DFT results

sX-LDA run on MoBr₆ [R3̄] finished: volume of the unit cell (hexagonal axes, Z = 3) = 568.3 Å³
PET-OMAD-S+D3(BJ) (machine-learned potential) run on BrI [Cmcm] finished: volume of the unit cell (8 atoms) = 258.9 Å³
DFT-HSE06 run on NbPtAl₂ [P4/mmm] finished: volume of the unit cell (4 atoms) = 61.82 Å³
SCAN run on BeK2F4 [I-42m] finished: volume of the unit cell (14 atoms) = 237.1 Å³, volume per atom = 16.94 Å³
DFT-PBEsol run on Fe₃Co₄Pt₃ [P3m1] finished: volume of the unit cell = 124.5 Å³, number of atoms in the cell = 10
DFT-r2SCAN run on Rb2Na2Mg3ZnAs4 [Fmm2] finished: volume of the unit cell = 1269 Å³, number of formula units Z = 4
PET-OMAD-S (machine-learned potential) run on ordered Mg₀.₅Zn₀.₅O [R3m] finished: volume of the unit cell (hexagonal axes, 24 atoms) = 285.2 Å³
r²SCAN+rVV10 run on Rb₇Br₉ [Pccm] finished: volume of the unit cell (Z = 2) = 1283 Å³
DFT-PBE run on Ti₄Co₇Ge₆ [Im3̄m] finished: volume of the unit cell (Z = 2) = 451.1 Å³
PET-OMat-S (machine-learned potential) run on Mg₄SnGeSi₂N₈ [P1] finished: volume of the unit cell = 191.6 Å³, number of formula units Z = 1, volume per atom = 11.97 Å³
PET-OMAD-S (machine-learned potential) run on ordered Sr₀.₅Ca₀.₅Cu₂Al₃ [P6/mmm] finished: volume of the unit cell (12 atoms) = 206.3 Å³, volume per atom = 17.19 Å³
DFT-r2SCAN run on inverse perovskite Nd₃PbN finished: volume of the unit cell (Z = 1) = 126.6 Å³
r²SCAN+U run on SrZnFe(PO₄)₂ [P1̄] finished: volume of the unit cell (Z = 2) = 311.7 Å³
r²SCAN+rVV10 run on Hf2CuSb3 [P-4m2] finished: volume of the unit cell = 128.6 Å³, number of atoms in the cell = 6
DFT-PBE run on tetrataenite (NiFe) finished: volume of the unit cell = 22.72 Å³, number of formula units Z = 1
r²SCAN+rVV10 run on cubic CsSnBr₃ finished: volume of the unit cell (Z = 1) = 192.3 Å³
r²SCAN+SOC run on Ti₂ZnN MAX phase finished: volume of the unit cell = 104.1 Å³, number of formula units Z = 2
r²SCAN+D3(BJ) run on SnZr₃S₄Se₄ [P3m1] finished: volume of the unit cell = 294.1 Å³, number of formula units Z = 1
DFT-r2SCAN run on NaLa2TaO6 [I4/m] finished: volume of the unit cell = 269.0 Å³, number of formula units Z = 2, volume per atom = 13.45 Å³
DFT-HSE06 run on MgNiCuZn [F4̄3m] finished: volume of the unit cell = 213.8 Å³, number of formula units Z = 4
PET-OMAD-S (machine-learned potential) run on Hg5Se2Te3 [R3m] finished: volume of the unit cell (hexagonal axes) = 969.0 Å³, number of formula units Z = 3
MACE-MPA-0+D3(BJ) (machine-learned potential) run on Td-TaIrTe₄ finished: volume of the unit cell (24 atoms) = 618.3 Å³
DFT-r2SCAN run on BaNiSb [P6̄m2] finished: volume of the unit cell = 84.18 Å³, number of formula units Z = 1, volume per atom = 28.06 Å³
DFT-PBEsol run on CsKAg₂O₄ [C2] finished: volume of the unit cell = 358.1 Å³, number of formula units Z = 2